Simulation summary

compound & symmetry & theory & remark & result \\
\hline
NaCl-type UBi & - & DFT (r2SCAN) & - & conventional cell volume 276.4 Å³; number of formula units Z 4 \\
Ti2CrWC4 & R-3m & PET-OMat-S (machine-learned potential) & - & unit cell volume (hexagonal axes, 24 atoms) 236.4 Å³; volume per atom 9.848 Å³ \\
CaCu$_2$SiSe$_2$Te$_2$ & C2 & DFT (PBEsol) & doubtful: it relaxed to a cell whose proportions differ from the given one's by over 8% & unit-cell volume 379.4 Å³; number of atoms in the cell 16 \\
NbPd$_6$Zn & P4/mmm & DFT (r2SCAN) & - & unit cell volume (8 atoms) 119.4 Å³ \\
SrHg$_5$In & I-4m2 & DFT (r2SCAN) & - & cell volume V 367.8 Å³; number of atoms in the cell 14 \\
Mn$_2$AlB$_2$ MAB phase & Cmmm & DFT (PBEsol) & - & conventional cell volume 88.87 Å³; number of atoms in the cell 10; volume per atom 8.887 Å³ \\
In$_3$AsSb$_2$ & I4/mmm & SevenNet-0 (machine-learned potential) & - & cell volume 326.4 Å³; number of atoms in the cell 12 \\
cubic BaSnO3 & Pm-3m & rigid-ion Morse (force field) & - & conventional cell volume (5 atoms) 70.21 Å³ \\
Pd$_5$Cd & P4/mmm & DFT (PBEsol) & - & conventional cell volume (Z = 1) 91.03 Å³ \\
Mg$_3$BeP$_2$O & P4/mmm & DFT (PBEsol) & - & conventional cell volume (7 atoms) 118.4 Å³ \\
β-LiAg & Pm-3m & AM05 & - & unit cell volume (2 atoms) 30.37 Å³ \\
TaNi$_2$Pd & Pmmn & DFT (r2SCAN) & - & unit cell volume (8 atoms) 105.3 Å³ \\
KPtGe2 & Cmcm & DFT (r2SCAN) & - & volume of the unit cell (Z = 4) 373.6 Å³ \\
chalcopyrite InAlAs2 & I-42d & hybrid DFT (HSE06) & - & unit cell volume 407.2 Å³; number of formula units Z 4; volume per atom 25.45 Å³ \\
BiIn2GaO6 & R3 & DFT (PBEsol) & - & unit cell volume (hexagonal axes) 377.8 Å³; number of atoms in the cell 30 \\
CuIn$_3$P$_2$S$_2$ & P-4m2 & r2SCAN+rVV10 & - & unit cell volume (Z = 1) 185.4 Å³ \\
Ca$_2$MgHgSb$_4$ & I-4m2 & MACE-MPA-0 (machine-learned potential) & - & conventional cell volume (16 atoms) 444.5 Å³ \\
Mn$_4$Ni$_3$Be$_3$Si$_2$ & P-6m2 & DFT (r2SCAN) & - & unit-cell volume (12 atoms) 135.8 Å³ \\
CsMoO$_2$F$_3$ & Imm2 & r2SCAN+rVV10 & - & volume of the conventional unit cell (Z = 2) 241.1 Å³ \\
Cd$_4$Sn$_2$S$_4$TeSe & Amm2 & PET-OMAD-S (machine-learned potential) & - & conventional cell volume 548.7 Å³; number of formula units Z 2 \\
NaCdAsO4 & I-4 & DFT (PBEsol) & - & volume of the conventional unit cell 230.5 Å³; number of atoms in the cell 14 \\
MgCdZn$_5$O$_7$ & R3m & DFT (PBEsol) & - & cell volume V (hexagonal axes) 521.1 Å³; number of atoms in the cell 42 \\
RuIrNiAl$_3$ & P3m1 & DFT (LDA) & - & unit cell volume 75.13 Å³; number of atoms in the cell 6 \\
Cr$_8$O$_{21}$ & P-1 & DFT (r2SCAN) & - & conventional cell volume (Z = 1) 403.4 Å³ \\